DFT results

Pmn2_1 Cu2CdSiS4(110)/P-3m1 Pd3P2S8(0001) interface | r²SCAN+rVV10 with HSE06 band edges | VBO (film − the substrate) 1.41 eV | CBO (film − the substrate) 1.25 eV
Sc2AsS (R-3m), (10-11) face, outermost layer half a plane of S, subsurface Sc | r²SCAN | surface relaxation Δz of the outer S atoms (relative to the slab center, outward positive) -0.09 angstrom
Sr2CaB2O6 (C2/m), at 600 K | r²SCAN | median mean free path of heat carriers 6.5 nm | v_median of heat-carrying phonons 3.2 km s⁻¹ | median heat-carrier lifetime 1.6 ps
Fm-3m KBr(100) deposited on P-4m2 HgCdTe2(001) [zincblende (100)] | r²SCAN+rVV10 | interface separation energy 0.261 J/m² | shortest nearest-neighbour distance across the interface 3.53 angstrom | interface dipole (ID) -0.763 eV
PdNd2BaO5 (P4/mbm) | r²SCAN | bulk modulus B 134 GPa
InHCl (I4/mmm), at 6 GPa | HSE06 | lowest zone-center optical phonon frequency (negative if imaginary) 38.21 cm⁻¹
RuCo (Pmma) | r²SCAN | per-axis rms displacement of Co atoms from equilibrium at 298 K 0.064 angstrom | per-axis rms displacement of Ru atoms from equilibrium at 298 K 0.056 angstrom
SrTl3K3I8 (R-3m) | r²SCAN+rVV10 | 3p orbital population per K atom (occupied states) 6.0 | potassium 3p band centre (filled states only, valence band top at zero) -12.80 eV | 6s orbital population per Tl atom (occupied states) 2.0 | thallium 6s band centre (filled states only, valence band top at zero) -3.66 eV | 6p orbital population per Tl atom (occupied states) 0.9 | 5p orbital population per I atom (occupied states) 5.6
β-C2H2O4 | r²SCAN+rVV10 | energy above the convex hull 93 meV atom⁻¹ | cohesion energy 5.02 eV atom⁻¹ | density 2.09 g/cm3
Fm-3m Ir(110) deposited on P4/mmm TiAl(110) | r²SCAN+rVV10 | interface separation energy 5.74 J/m² | shortest nearest-neighbour distance across the interface 2.36 angstrom | work function difference (film minus the substrate) 0.84 eV
Pr3Si2S8I (C2/c) | r²SCAN | elastic constant C44 30.8 GPa | elastic constant C55 17.4 GPa | elastic constant C66 30.0 GPa | elastic constant C15 0.3 GPa | elastic constant C25 -7.7 GPa | elastic constant C35 -11.6 GPa
Sn3RuBa (I4mm) | r²SCAN | absorption cross section per unit volume of a small sphere in water from 400 to 700 nm 18 μm²/μm³ | absorption cross section per unit volume of a small sphere in water from 700 to 1350 nm 5.5 μm²/μm³
ZrB (R-3m) | r²SCAN | temperature coefficient of resistivity at 300 K 0.41 % per K | electrical resistivity at 77 K 1.8 uOhm cm | resistivity of a 8 nm nanowire along the most favorable of the three axes at 300 K 26 uOhm cm | 300 K current-weighted mean free path of conduction electrons 11 nm | Drude lifetime τ_D at T = 300 K 20 fs | Wiedemann–Franz electronic thermal conductivity at 300 K 42 W m-1 K-1
TaBiO4 (Cm), (010) face, 5.9 Å film | PBEsol | E_surf 0.5 J/m²
CH4 (C2/c), at 8 GPa | r²SCAN+D3(BJ) | volume per atom 6 Å3/atom
Pb2V2O11Se2 (P-1) | r²SCAN0 | calculated energy band gap 4.7 eV; vs observed: Pb2V2O11Se2 (triclinic): band gap 2.39 eV